Calculated properties

r2SCAN meta-GGA run on Ca₇Y in Fm3̄m, cubic finished: electrons per atom (filled shells, Y 4d) = 2.3, band centre from the Fermi level (filled shells, Y 4d) = -0.63 eV
r2SCAN meta-GGA run on La₃Mg₇Pd₄ in C2/m, monoclinic finished: energy of formation = -0.5 eV per atom
r2SCAN meta-GGA run on Mg4Ir7As6 in Im-3m finished: rms displacement along one axis at 298 K (Mg) = 0.101 Å, rms displacement along one axis at 298 K (Ir) = 0.075 Å, rms displacement along one axis at 298 K (As) = 0.065 Å
r2SCAN meta-GGA run on Al4Sb2O9 in Pbam finished: electrons per atom (filled shells, Al 3p) = 0.7, band centre from the valence band top (filled shells, Al 3p) = -4.24 eV, electrons per atom (filled shells, Sb 5s) = 1.5, band centre from the valence band top (filled shells, Sb 5s) = -5.91 eV, electrons per atom (filled shells, Sb 5p) = 1.5, band centre from the valence band top (filled shells, Sb 5p) = -3.67 eV